SiGe (P63mc)
functional: GGA-PBEsol
cell volume V: 171.3 Å³
number of formula units Z: 4

hexagonal EuHgPb (P6₃mc)
functional: r2SCAN meta-GGA
unit cell volume: 175.1 Å³
number of formula units Z: 2

LaCu2Sn (P63/mmc)
functional: r2SCAN meta-GGA
unit-cell volume (Z = 2): 166.6 Å³

LaTa2Ir2 (Fmmm)
functional: GGA-PBEsol
volume of the unit cell (20 atoms): 415.5 Å³
volume per atom: 20.77 Å³

orthorhombic CsSiON (Pca2₁)
functional: r2SCAN meta-GGA
cell volume V (Z = 4): 280.8 Å³

SrAlSnH (P3m1)
functional: r2SCAN meta-GGA
conventional cell volume (Z = 1): 89.60 Å³

rhombohedral Sc₄Zn₃Mg (R3̄m)
functional: optPBE-vdW
cell volume V (hexagonal axes): 474.4 Å³
number of formula units Z: 3

BiO(IO3) (Pca21)
functional: BLYP
unit cell volume (24 atoms): 405.1 Å³

zinc blende InN
functional: GGA-PBEsol
unit cell volume (8 atoms): 124.0 Å³

monoclinic C₂₀H₁₂Cl₂N₄O₄ (Cc)
functional: HSE06+D3(BJ)
remark: doubtful: the cell isn't fully relaxed
cell volume: 1816 Å³
number of atoms in the cell: 168

orthorhombic Hf₂ZrVO₈ (Pmm2)
functional: GGA-PBE
unit cell volume (Z = 1): 131.1 Å³

cubic SmNiSb (F4̄3m)
functional: r2SCAN meta-GGA
volume of the conventional unit cell: 264.0 Å³
number of atoms in the cell: 12